When AlAg (P4/nmm) is calculated with DFT (r2SCAN), the energy above the convex hull is 17 meV atom⁻¹, the atomisation energy per atom is 3.26 eV/atom, the total DOS at the Fermi energy is 0.24 per eV per atom, the γ_bare is 1.14 mJ/(mol K²) and the crystal density is 6.79 g/cm³. We ran DFT (r2SCAN) on Rh2YB (Cmcm) and found that its energy above the convex hull is 0.0 meV atom⁻¹, its atomisation energy per atom is 6.12 eV/atom, its total DOS at the Fermi energy is 0.28 per eV per atom, its γ_bare is 2.64 mJ/(mol K²) and its crystal density is 8.35 g/cm³. We ran DFT (r2SCAN) on Ga3ZnLa4 (I4/mmm) and found that its energy above the convex hull is 50 meV atom⁻¹, its atomisation energy per atom is 3.77 eV/atom, its total DOS at the Fermi energy is 0.87 per eV per atom, its γ_bare is 16.32 mJ/(mol K²) and its crystal density is 6.42 g/cm³. We ran DFT (r2SCAN) on CaV2As2 (I4/mmm) and found that its energy above the convex hull is 73 meV atom⁻¹, its atomisation energy per atom is 4.23 eV/atom, its total DOS at the Fermi energy is 0.54 per eV per atom, its γ_bare is 6.35 mJ/(mol K²) and its crystal density is 5.08 g/cm³. We ran DFT (r2SCAN) on Zn4Pd15Sb (P4/mmm) and found that its energy above the convex hull is 51 meV atom⁻¹, its atomisation energy per atom is 3.83 eV/atom, its total DOS at the Fermi energy is 0.88 per eV per atom, its γ_bare is 41.2 mJ/(mol K²), its crystal density is 11.06 g/cm³ and its formation enthalpy with spin-orbit coupling is -0.330 eV/atom. We ran DFT (r2SCAN) on VCu3Se2S2 (Cmm2) and found that its heat capacity at 50 K and constant volume is 49.6 J/(mol K), its heat capacity at 100 K and constant volume is 108.8 J/(mol K), its heat capacity at 200 K and constant volume is 162.4 J/(mol K), its heat capacity at 298 K and constant volume is 180.8 J/(mol K), its heat capacity at 600 K and constant volume is 194.4 J/(mol K) and its heat capacity at 1000 K and constant volume is 197.6 J/(mol K). We ran r²SCAN+rVV10 on C7H3N2NaO6 (P3121) and found that its heat capacity at 50 K and constant volume is 55 J/(mol K), its heat capacity at 100 K and constant volume is 106 J/(mol K), its heat capacity at 200 K and constant volume is 173 J/(mol K), its heat capacity at 298 K and constant volume is 226 J/(mol K), its heat capacity at 600 K and constant volume is 338 J/(mol K) and its heat capacity at 1000 K and constant volume is 403 J/(mol K). We ran r²SCAN+rVV10 on a-Zn0.46In0.26Hf0.15Ga0.13O1.345 (remark: a learned potential made the glass) and found that its S_vib(300 K) is 2.69 k_B per atom and its ZPVE is 61.1 meV atom⁻¹. When Cr5V (Cmmm) is calculated with DFT (r2SCAN), the energy above the convex hull is 14 meV atom⁻¹, the atomisation energy per atom is 3.67 eV/atom, the total DOS at the Fermi energy is 0.46 per eV per atom, the γ_bare is 6.48 mJ/(mol K²) and the crystal density is 6.65 g/cm³. We ran PBEsol+DMFT on PdCo2VN (P4/mmm) and found that its electronic specific-heat coefficient γ is 23.860 mJ/(mol K²). When In2ZnRh3 (P4/mmm) is calculated with DFT (r2SCAN), the energy above the convex hull is 0.0 meV atom⁻¹, the atomisation energy per atom is 4.28 eV/atom, the total DOS at the Fermi energy is 0.23 per eV per atom, the γ_bare is 3.30 mJ/(mol K²) and the crystal density is 10.87 g/cm³. We ran PBEsol+DMFT on MnNi (Pmmn) and found that its electronic specific-heat coefficient γ is 15.166 mJ/(mol K²). Experiment gives MnNi (L1_0, P4/mmm) a Sommerfeld coefficient of 0.62 mJ/(mol K²) (low-temperature specific heat).